Computed values

AlPOTe2Se (space group P1) by mBEEF → conventional cell volume (6 atoms) 175.6 Å³
Mg2CoZn2Cu (space group C2/m, No. 12) by HSE → conventional cell volume 177.0 Å³, number of formula units Z 2
V2InC (space group P6_3/mmc, No. 194) by GGA-PBEsol → conventional cell volume 103.6 Å³, number of formula units Z 2
K2BeZnP2 (space group Pmmn, No. 59) by r²SCAN+rVV10 → conventional cell volume 265.8 Å³, number of formula units Z 2
TiNb4 (space group I4/m, No. 87) by GGA-PBEsol → conventional cell volume (10 atoms) 172.9 Å³, volume per atom 17.29 Å³
Mo2Pb9S4 (space group P-3m1, No. 164) by r²SCAN+rVV10 → conventional cell volume (Z = 1) 378.3 Å³, volume per atom 25.22 Å³
Cu by PW91 → conventional cell volume (4 atoms) 47.11 Å³, volume per atom 11.78 Å³
chalcopyrite CuGaTe2 by r²SCAN+SOC → conventional cell volume 437.8 Å³, number of formula units Z 4, volume per atom 27.36 Å³
KLuTe2 (space group P6_3/mmc, No. 194) by r²SCAN+rVV10 → conventional cell volume 270.4 Å³, number of atoms in the cell 8
Sr2CO4 (space group Pnma, No. 62) by r²SCAN+rVV10 → conventional cell volume (Z = 4) 332.1 Å³
HfTi3Al2C2 (space group P3m1, No. 156) by r²SCAN → conventional cell volume 116.5 Å³, number of formula units Z 1
CdTl4Sb4Se (space group R3m, No. 160) by GGA-PBEsol → conventional cell volume (hexagonal axes, Z = 3) 1053 Å³
TiMoRe2 (space group Fm-3m, No. 225) by PET-OMat-S (machine-learned potential) → conventional cell volume 244.3 Å³, number of formula units Z 4
MoAl2 (space group Cmmm, No. 65) by r²SCAN → conventional cell volume (Z = 4) 180.3 Å³
Pd6As2P (space group I4/mmm, No. 139) by BEEF-vdW → conventional cell volume (18 atoms) 297.9 Å³
magnetite (Fe3O4) by GGA-PBEsol → conventional cell volume (Z = 8) 566.7 Å³